TiHf2B6 (P6/mmm), on the lattice of ScHf2B6
functional: PBEsol+DMFT
largest lasting moment of a d shell in the paramagnet: 0.069 μB
largest instantaneous moment of a d shell: 1.544 μB
mass enhancement of the quasiparticles: 1.052

Co5MnTl6 (Cmmm, No. 65)
functional: PBEsol+DMFT
largest lasting moment of a d shell in the paramagnet: 3.395 μB
largest instantaneous moment of a d shell: 3.550 μB

Co8NiAg (P3m1)
functional: PBEsol+DMFT
largest lasting moment of a d shell in the paramagnet: 0.887 μB
largest instantaneous moment of a d shell: 1.647 μB
mass enhancement of the quasiparticles: 2.215

BeMnSe2 (I-42d, No. 122), on the lattice of MgBeSe2
functional: PBEsol+DMFT
largest lasting moment of a d shell in the paramagnet: 4.821 μB
largest instantaneous moment of a d shell: 4.840 μB